Simulation summary

| Compound | Theory | Remark | Electron barrier [eV] | Hole barrier [eV] |
|---|---|---|---|---|
| cubic LuMg(110) contact to trigonal Te(10-10) | r2SCAN+rVV10 with HSE06 band edges | this method failed a lab check: a barrier's change between two metals on one substrate | 0.44 | -0.03 |
| 1L PtTe<sub>2</sub> on a Cu<sub>3</sub>Au(111) electrode | r2SCAN+rVV10 with HSE06 band edges | this method failed a lab check: a barrier's change between two contacts, against spectra | 0.776 | -0.125 |
| In<sub>2</sub>AsP(001)/Lu interface | r2SCAN with HSE06 band edges | this method failed a lab check: a barrier's change between two contacts on one III–V crystal; this method failed a lab check: a barrier's change between two nitrides or other such compounds on Si or Ge | -0.27 | 1.02 |
| bcc W(100) contact to wolframite InNbO<sub>4</sub>(010) | r2SCAN+rVV10 with HSE06 band edges | this method failed a lab check: a barrier's change between two metals on one substrate | 0.58 | 4.29 |
| InGaAs<sub>2</sub>(001)/WGe<sub>2</sub> interface | r2SCAN with HSE06 band edges | this method failed a lab check: a barrier's change between two contacts on one III–V crystal; this method failed a lab check: a barrier's change between two nitrides or other such compounds on Si or Ge | 0.03 | 0.49 |
| tetragonal Hf<sub>2</sub>Si(101) contact to orthorhombic MgGeN<sub>2</sub>(010), coincidence cell 2 | r2SCAN+rVV10 with HSE06 band edges | this method failed a lab check: a barrier's change between two metals on one substrate | 1.20 | 2.97 |
| β-Mo<sub>2</sub>N(001) contact to cubic BaZrO<sub>3</sub>(100) | r2SCAN+rVV10 with HSE06 band edges | this method failed a lab check: a barrier's change between two metals on one substrate | 0.996 | 3.68 |
| cubic NiAl(110) contact to tetragonal AgAlS<sub>2</sub>(103), coincidence cell 2 | r2SCAN+rVV10 with HSE06 band edges | this method failed a lab check: a barrier's change between two metals on one substrate | 1.53 | 1.66 |